Computed values

Ti3Se2S4 (P3m1) / r2SCAN+rVV10 / onset of interband transitions 0.49 eV / solar absorptance of an opaque sample 59 % / visible light transmission (VLT) through a 10 nm film 42 % / spectral width of the hyperbolic regime 0.00 eV / interband ε2 averaged over 800–2500 nm 11
CaTaNb2O8 (Cmmm) / r2SCAN / onset of interband transitions 0.47 eV / solar absorptance of an opaque sample 80 % / visible light transmission (VLT) through a 10 nm film 93 % / spectral width of the hyperbolic regime 0.00 eV / interband ε2 averaged over 800–2500 nm 4.4
LaYAs2 (No. 166) / r2SCAN+rVV10 / onset of interband transitions 0.52 eV / solar absorptance of an opaque sample 63 % / visible light transmission (VLT) through a 10 nm film 44 % / spectral width of the hyperbolic regime 0.00 eV / interband ε2 averaged over 800–2500 nm 8.4
Na3PTe4 (I-43m) / r2SCAN+rVV10 / onset of interband transitions 1.77 eV / solar absorptance of an opaque sample 73 % / visible light transmission (VLT) through a 10 nm film 57 % / interband ε2 averaged over 800–2500 nm 0.27